Simulation summary

Within r2SCAN meta-GGA, Rh3Ni3S8 [R-3m] is found to have a fractional change in magnetic moment per fractional change in volume of 21.3 and a bulk modulus of 80.9 GPa.
Within r2SCAN meta-GGA, AuCo8Hf3 [P3m1] is found to have a fractional change in magnetic moment per fractional change in volume of 1.10 and a bulk modulus of 175 GPa.
Within r2SCAN meta-GGA, CuRh2Sr [R3m] is found to have a fractional change in magnetic moment per fractional change in volume of 2.01 and a bulk modulus of 74.0 GPa.
AlFe3Hf2 [P6_3/mmc] was studied in r2SCAN meta-GGA, where its fractional change in magnetic moment per fractional change in volume equals 1.50 and its bulk modulus equals 143 GPa.
Within r2SCAN meta-GGA, La2CuIrO6 [P21/c] is found to have a fractional change in magnetic moment per fractional change in volume of -0.02 and a bulk modulus of 145 GPa.
FeHfSi [Pnma] was studied in r2SCAN meta-GGA, where its fractional change in magnetic moment per fractional change in volume equals 1.33 and its bulk modulus equals 164 GPa.
Fe4Er3Ge4 [Immm] was studied in r2SCAN meta-GGA (remark: 4f moments left out), where its fractional change in magnetic moment per fractional change in volume equals 0.70 and its bulk modulus equals 106 GPa.
Within r2SCAN meta-GGA, AlCr3C2 [P6_3/mmc] is found to have a fractional change in magnetic moment per fractional change in volume of 1.58 and a bulk modulus of 152 GPa.
Within r2SCAN meta-GGA, Pt3Eu2Si5 [Ibam] is found to have a fractional change in magnetic moment per fractional change in volume of 0.02.
Within r2SCAN meta-GGA, TiZr4HfSi4 [P4/m] is found to have a fractional change in magnetic moment per fractional change in volume of 2.47 and a bulk modulus of 140 GPa.
Ag2NiGeS4 [P1] was studied in r2SCAN meta-GGA, where its fractional change in magnetic moment per fractional change in volume equals 0.21 and its bulk modulus equals 64.1 GPa.
Within r2SCAN+rVV10, Ti3Te2 [I4/mmm] is found to have a fractional change in magnetic moment per fractional change in volume of 1.02 and a bulk modulus of 40.9 GPa.
CrTi5 [Cmmm] was studied in r2SCAN meta-GGA, where its fractional change in magnetic moment per fractional change in volume equals 1.09 and its bulk modulus equals 105 GPa.
Within r2SCAN meta-GGA, GaCoSc [P-62m] is found to have a fractional change in magnetic moment per fractional change in volume of 2.44 and a bulk modulus of 107 GPa.
Within r2SCAN meta-GGA, ZrSc3 [P2_1/m] is found to have a fractional change in magnetic moment per fractional change in volume of 0.04 and a bulk modulus of 64.1 GPa.
Within r2SCAN meta-GGA, MnCoGa2 [I4/mmm] is found to have a fractional change in magnetic moment per fractional change in volume of 0.87 and a bulk modulus of 128 GPa.